Simulation summary

- In3Sc2YN6 (P-3m1): r2SCAN computed smallest direct gap 1.519 eV
- amorphous Si0.37Sr0.37Al0.26O1.5: r2SCAN+rVV10 (remark: a learned potential made the glass) mean Born charge (Al) 2.60 e, mean Born charge (O) -1.78 e, mean Born charge (Si) 2.97 e, mean Born charge (Sr) 2.41 e
- ordered Mg0.5Cd0.5SnP2 (I-4): r2SCAN+rVV10 volume 25.0 Å³/atom
- H2HgNCl (Pmma): evGW@r2SCAN computed smallest direct gap 5.616 eV
- Pt2InTe3 (P-3m1): r2SCAN formation energy -0.27 eV/atom
- monoclinic As2Se3 (P21/c), Se-on-As antisite defect, site 4e at 0.37 0.2 0.76: DD-RSH-CAM transition level above valence band (+1/0) 1.01 eV, transition level below conduction band (+1/0) 1.24 eV, transition level above valence band (0/-1) 1.14 eV, transition level below conduction band (0/-1) 1.11 eV
- Sb4Te2S (R-3m): r2SCAN density 5.70 g/cm³, energy above competing phases 13 meV/atom, cohesive energy 2.65 eV/atom, states at Fermi level 0.00 per eV per atom
- CeCs2Cl6 (Fm-3m): PBEsol density 3.490 g/cm³, mean distance to the nearest neighbour 2.854 Å, lattice constant a 10.56 Å, mean distance from the Ce site to its 6 nearest neighbours 2.602 Å
- Rh3Pt (Cmmm): LDA (remark: without LO-TO splitting) highest zone-center phonon 245 cm-1
- Sn4AuSr (Cmcm): r2SCAN plasma frequency 5.15 eV, rms Fermi velocity 8.39 ×10⁵ m/s, resistivity times mean free path 16.6 ×10⁻¹⁶ Ω m², lowest plasma frequency 2.29 eV, highest plasma frequency 6.51 eV, resistivity times mean free path along best axis 10.9 ×10⁻¹⁶ Ω m²
- Ca2InTaO6 (P21/c): r2SCAN elastic constant (C44) 94.1 GPa, elastic constant (C55) 79.3 GPa, elastic constant (C66) 83.7 GPa, elastic constant (C15) 1.1 GPa, elastic constant (C25) -5.5 GPa, elastic constant (C35) 10.5 GPa
- Mg3BN3 (P63/mmc): r2SCAN+U, scaled to measurement energy of Mn²⁺'s emission from r2SCAN+U 2.25 eV
- SrIn2O4 (Pnma), at 300 K: r2SCAN median speed (heat carriers along the best direction) 2.2 km/s, median lifetime (heat carriers along the best direction) 6.4 ps
- CuBaSeF (P4/nmm), vacancy on the Se sublattice, in the growth that favours it most: r2SCAN with HSE06 band edges formation energy with Fermi level in mid gap 2.38 eV
- AlAu3Pd3Ni (C2/c): r2SCAN lattice constant a 5.738 Å, lattice constant b 14.84 Å, lattice constant c 5.711 Å, density 13.61 g/cm³, mean distance to the nearest neighbour 2.681 Å, β of the conventional cell 91.61 °
- MoNaK2F6 (Fm-3m): r2SCAN+U electron density of states mass 0.35 m_e, effective density of conduction states at 300 K 5.2e+18 per cm³, distance to the next conduction band of its spin 1.24 eV, distance to the conduction bottom of the other spin 0.24 eV, hole mass 10 m_e, hole density of states mass 18 m_e
- ordered Mg0.5Cd0.5Te0.5Se0.5 (R3m), N-for-Se substitution, in the growth that favours it most: r2SCAN+rVV10 with HSE06 band edges formation energy with Fermi level in mid gap 1.57 eV
- Ti2BaO5 (Pnma), N-for-O substitution, site 4c at 0.33 0.25 0.07: HSE06 (remark: further charges may be stable) transition level above valence band (+3/+1) 1.71 eV, transition level below conduction band (+3/+1) 2.83 eV, transition level above valence band (+1/-1) 2.04 eV, transition level below conduction band (+1/-1) 2.49 eV
- ZrInCuSe3 (Cmcm), vacancy on the Zr sublattice: HSE06 transition level above valence band (-3/-4) 0.02 eV, transition level below conduction band (-3/-4) 0.77 eV
- m-HfO2, S-for-O substitution paired with a Ta-for-Hf substitution: PBE0 (remark: S_O–Ta_Hf(+5) may not be converged; the host may rearrange around S_O–Ta_Hf(+5); a level of S_O–Ta_Hf may be missing) transition level above valence band (+5/+3) 1.68 eV
- Cd4RbP2As (P4/mmm): LDA lowest optical phonon at the zone centre (negative if imaginary) 41.52 cm⁻¹
- Nb2Tl5S4Cl9 (Immm): r2SCAN+rVV10 formation energy -1.26 eV/atom
- RuAl(110) on ZrSiO4(100) (zircon structure): r2SCAN+rVV10 with HSE06 band edges electron barrier 1.98 eV
- ordered Mg0.25Cd0.75O (P-43m): HSE12 lowest optical phonon at the zone centre (negative if imaginary) 88.70 cm⁻¹